| Formula | Space group | System | Method | Remark | Result |
|---|---|---|---|---|---|
| Ni6Cu5Ga | Immm | - | r2SCAN | - | E_above_hull 61 meV atom⁻¹; cohesive energy E_c 4.22 eV atom⁻¹; density of states at the Fermi level 0.62 per eV per atom; unrenormalized Sommerfeld coefficient γ_0 17.6 mJ/(mol K²); calculated density 9.28 g/cm³ |
| cubic perovskite samarium nickelate (SmNiO3) | - | started as P4/mmm | PBEsol+DMFT | - | Sommerfeld coefficient γ 6.655 mJ/(mol K²) |
| tetragonal Zn2Ni3Mn | P4/mmm, no. 123 | - | r2SCAN | - | E_above_hull 19 meV atom⁻¹; cohesive energy E_c 3.61 eV atom⁻¹; density of states at the Fermi level 0.36 per eV per atom; unrenormalized Sommerfeld coefficient γ_0 5.10 mJ/(mol K²); calculated density 8.46 g/cm³ |
| tetragonal Zn3IrCa2Ge4 | P-4m2, no. 115 | - | r2SCAN | - | E_above_hull 95 meV atom⁻¹; cohesive energy E_c 3.51 eV atom⁻¹; density of states at the Fermi level 0.37 per eV per atom; unrenormalized Sommerfeld coefficient γ_0 8.7 mJ/(mol K²); calculated density 6.76 g/cm³; formation energy per atom including spin-orbit coupling -0.382 eV atom⁻¹ |
| hexagonal Mo3BaSe3 | P63/m, no. 176 | - | r2SCAN | - | E_above_hull 61 meV atom⁻¹; cohesive energy E_c 4.77 eV atom⁻¹; density of states at the Fermi level 0.35 per eV per atom; unrenormalized Sommerfeld coefficient γ_0 5.88 mJ/(mol K²); calculated density 6.91 g/cm³ |
| hexagonal PdHfAs | P-62m, no. 189 | - | r2SCAN | - | constant-volume heat capacity at 50 K 31.2 J/(mol K); constant-volume heat capacity at 100 K 54.9 J/(mol K); constant-volume heat capacity at 200 K 68.4 J/(mol K); constant-volume heat capacity at 298 K 72.0 J/(mol K); constant-volume heat capacity at 600 K 74.1 J/(mol K); constant-volume heat capacity at 1000 K 74.7 J/(mol K) |
| orthorhombic CuV2S4 | Imm2, no. 44 | at 5 GPa | PBEsol+DMFT | - | Sommerfeld coefficient γ 15.092 mJ/(mol K²) |
| glassy Ge0.31Te0.69 | - | - | r²SCAN+rVV10 | a learned potential made the glass | vibrational entropy S_vib at 300 K 5.69 k_B per atom; E_ZPE 20.2 meV atom⁻¹ |